Computed values

Li2Ta4O11 [R-3c] by DFT-r2SCAN → slope of Eg versus pressure 16.7 meV/GPa, calculated change in band gap per unit volumetric strain -2.84 eV, calculated rate of change of the minimum vertical gap with the natural logarithm of volume -2.93 eV, incompressibility K 170 GPa
Ga2GeTe4 [I-42m] by r2SCAN+rVV10 → Bader volume averaged over Ga sites 18.6 Å³, Bader volume averaged over Ge sites 25.9 Å³, Bader volume averaged over Te sites 41.3 Å³
Na2AcTcN4 [Pmn2_1, orthorhombic] by DFT-r2SCAN → Bader volume averaged over Na sites 9.3 Å³, Bader volume averaged over Ac sites 26.3 Å³, Bader volume averaged over Tc sites 12.4 Å³, Bader volume averaged over N sites 20.4 Å³
TiRhCuSn [F-43m, cubic] by DFT-r2SCAN → formation energy per atom -0.5 eV per atom
cubic NaMn7O12 by r2SCAN+U → Re(ε) at 633 nm 4.3, imaginary dielectric function ε2(633 nm) 3.8
Co2MnGe0.5Ga0.5 [Fm-3m], random alloy by DFT-r2SCAN → mean first-shell distance R for Co–Ge pairs 2.45 Å, mean first-shell distance R for Co–Ga pairs 2.47 Å
TaSeO5 [P1, triclinic], n-type conduction by r2SCAN with spin–orbit coupling → Seebeck coefficient at 600 K and a carrier concentration of 1e+18 cm⁻³ -658 uV/K, Seebeck coefficient at 600 K and a carrier concentration of 1e+19 cm⁻³ -460 uV/K, Seebeck coefficient at 600 K and a carrier concentration of 1e+20 cm⁻³ -268 uV/K, Seebeck coefficient at 600 K and a carrier concentration of 1e+21 cm⁻³ -99 uV/K
Rh2CoSb [I4/mmm] by DFT-r2SCAN → rhodium 4d occupation number per atom 8.5, occupied Rh 4d band centre relative to EF -2.83 eV, cobalt 3d occupation number per atom 7.7, occupied Co 3d band centre relative to EF -2.34 eV, antimony 5s occupation number per atom 1.5, occupied Sb 5s band centre relative to EF -11.05 eV
BaGeTeO6 [P312], (11-22) surface by r2SCAN+rVV10 → specific surface energy 1.0 J/m²
ThTc4Ge2 [Pnnm], (211) surface by DFT-r2SCAN → non-dissociative N2 adsorption energy with the r2SCAN functional -1.34 eV
LaCoZn [P-62m, hexagonal], keeping the LaIrZn lattice by DFT-r2SCAN → nearest-neighbor distance averaged over all atoms 2.799 Å, average first-shell bond length around the Co site 2.874 Å
half-Heusler TiNiSn [F-43m, cubic] by r2SCAN with spin–orbit coupling (remark: The undoped crystal's own electrons and holes change the coefficient by 10 μV/K or more up to 10¹⁹ per cm³ at 600 K and up to 10²⁰ at 900 K, and the second set's often at heavier doping and lower temperature too. Those values, of which some even have their sign reversed, hang on the gap, and on giving electrons and holes the same relaxation time. HSE06 gives these bands a gap of 0.60 eV) → undoped Seebeck coefficient at 300 K in the density-of-states scattering model -591 uV/K, undoped Seebeck coefficient at 600 K in the density-of-states scattering model -288 uV/K, undoped Seebeck coefficient at 900 K in the density-of-states scattering model -191 uV/K
wurtzite AlN [P63mc], O on N's site next to a vacancy of N by DFT-r2SCAN → (1+/2+) level relative to the valence band maximum 2.86 eV, (0/1+) level relative to the valence band maximum 3.43 eV, acceptor ionization energy (1-/0) 4.01 eV, (2-/1-) level relative to the valence band maximum 4.68 eV
Mn3Pd12Cu [P4/mmm, tetragonal] by DFT-r2SCAN → maximum sphere-projected spin moment 4.19 Bohr magnetons
C6H14CuN4O12 [P-1] by r2SCAN+rVV10 → elastic stiffness C45 -3.6 GPa, elastic stiffness C46 1.2 GPa, elastic stiffness C56 1.6 GPa
LiFeGaF6 [P4_2nm, tetragonal] by r2SCAN+U → formation energy per atom -2.9 eV per atom